Computed values

Compound & Space group & Method & Remark & Result & experiment \\
\hline
La$_2$ScNiPt$_2$C$_4$ & Pmm2 & DFT-r2SCAN & - & D$_{calc}$ 8.51 g/cc; energy relative to the most stable decomposition products 85 meV atom⁻¹; cohesive energy per atom 6.42 eV per atom; total DOS at the Fermi energy 0.43 per eV per atom & - \\
Zr$_2$IrSn & Pnma & DFT-r2SCAN & - & D$_{calc}$ 9.32 g/cc; energy relative to the most stable decomposition products 120 meV atom⁻¹; cohesive energy per atom 6.13 eV per atom; total DOS at the Fermi energy 0.71 per eV per atom & - \\
Ba$_8$RhPtAg$_2$ & P2/m & DFT-r2SCAN & - & D$_{calc}$ 4.76 g/cc & - \\
K$_4$CuIn$_5$Se$_{10}$ & C2 & r2SCAN+rVV10 & - & D$_{calc}$ 4.71 g/cc; cohesive energy per atom 3.34 eV per atom & - \\
BaCu$_2$S$_2$ & Pnma & r2SCAN+rVV10 & - & D$_{calc}$ 5.76 g/cc; energy relative to the most stable decomposition products -9 meV atom⁻¹; cohesive energy per atom 4.47 eV per atom & - \\
amorphous titanium niobium oxide (Ti$_{0.71}$Nb$_{0.29}$O$_{2.145}$) & - & r2SCAN+rVV10 & a learned potential made the glass & material density 4.15 g/cc & - \\
MoPt & P4/mmm & DFT-r2SCAN & - & D$_{calc}$ 15.91 g/cc; energy relative to the most stable decomposition products 66 meV atom⁻¹; cohesive energy per atom 5.94 eV per atom; total DOS at the Fermi energy 0.56 per eV per atom & MoPt (phase not stated): density = 15.7 g/cm³ (approximate) \\
ErPdGa2 & Cmcm & DFT-r2SCAN & - & D$_{calc}$ 9.57 g/cc; energy relative to the most stable decomposition products -35 meV atom⁻¹; total DOS at the Fermi energy 0.36 per eV per atom & - \\
amorphous Se-Ge-As (34 at.% Ge and 21 at.% As, balance Se) & - & r2SCAN+rVV10 & a learned potential made the glass & material density 4.54 g/cc & - \\
ordered Zr$_{0.5}$Ti$_{1.5}$Si & Fmm2 & DFT-r2SCAN & - & D$_{calc}$ 4.892 g/cc; mean nearest-neighbour distance 2.619 Å; average distance between Zr and its 15 nearest neighbours 3.049 Å; average distance between Ti and its 15 nearest neighbours 3.043 Å & - \\
ScTaO$_3$S & P$\bar{1}$ & r2SCAN+rVV10 & - & D$_{calc}$ 6.29 g/cc; energy relative to the most stable decomposition products 98 meV atom⁻¹; cohesive energy per atom 6.97 eV per atom & - \\
MnTh2C4 & Ibam & DFT-r2SCAN & - & D$_{calc}$ 9.25 g/cc; energy relative to the most stable decomposition products 32 meV atom⁻¹; cohesive energy per atom 6.82 eV per atom; total DOS at the Fermi energy 0.38 per eV per atom & - \\
Ti$_3$Ta$_2$N$_4$ & P$\bar{3}$m1 & DFT-r2SCAN & - & D$_{calc}$ 9.62 g/cc; energy relative to the most stable decomposition products 30 meV atom⁻¹; cohesive energy per atom 7.07 eV per atom; total DOS at the Fermi energy 0.38 per eV per atom & - \\
ordered Sc$_{1.5}$In$_{0.5}$N & P6$_3$/mmc & DFT-r2SCAN & - & D$_{calc}$ 5.07 g/cc; energy relative to the most stable decomposition products 5 meV atom⁻¹; cohesive energy per atom 5.64 eV per atom; total DOS at the Fermi energy 0.34 per eV per atom & - \\
OsAsP & P2/m & DFT-r2SCAN & - & D$_{calc}$ 10.29 g/cc; energy relative to the most stable decomposition products 43 meV atom⁻¹; cohesive energy per atom 5.19 eV per atom & - \\
V$_2$CrMnSi & Cm & DFT-r2SCAN & - & D$_{calc}$ 6.12 g/cc; energy relative to the most stable decomposition products 80 meV atom⁻¹; cohesive energy per atom 4.45 eV per atom; total DOS at the Fermi energy 0.21 per eV per atom & - \\
w-BN & P63mc & DFT-r2SCAN & - & D$_{calc}$ 3.49 g/cc; energy relative to the most stable decomposition products 78 meV atom⁻¹; cohesive energy per atom 6.79 eV per atom & density = 3.48 g/cm³ (wurtzite, 300 K); BN (phase not stated): cohesive energy = 1299 kJ/mol (heats of formation) \\
ZrPt$_5$Zn$_4$ & P4/mmm & DFT-r2SCAN & elastically unstable & D$_{calc}$ 14.8 g/cc & - \\
Hf$_2$CuAu$_3$ & P4mm & DFT-r2SCAN & elastically unstable & D$_{calc}$ 15.9 g/cc & - \\
YCo$_3$B$_2$ & P6/mmm & DFT-PBEsol & - & D$_{calc}$ 7.56 g/cc; total DOS at the Fermi energy 0.50 per eV per atom & - \\
Ca$_3$Zn$_2$S$_5$ & P3m1 & DFT-r2SCAN & - & D$_{calc}$ 3.09 g/cc; energy relative to the most stable decomposition products 117 meV atom⁻¹; cohesive energy per atom 4.14 eV per atom & - \\
CsHSeO$_4$ & P2$_1$/c & DFT-r2SCAN & - & D$_{calc}$ 3.72 g/cc; energy relative to the most stable decomposition products -14 meV atom⁻¹; cohesive energy per atom 3.62 eV per atom & - \\
GeSeS & Cc & r2SCAN+rVV10 & - & D$_{calc}$ 4.03 g/cc; energy relative to the most stable decomposition products 4 meV atom⁻¹; cohesive energy per atom 3.63 eV per atom & GeSeS (β): density = 3.6 g/cm³ (phase obtained by shock compression) \\
TbOs2Si2 & I4/mmm & DFT-r2SCAN & - & D$_{calc}$ 11.84 g/cc; energy relative to the most stable decomposition products -119 meV atom⁻¹; total DOS at the Fermi energy 0.50 per eV per atom & - \\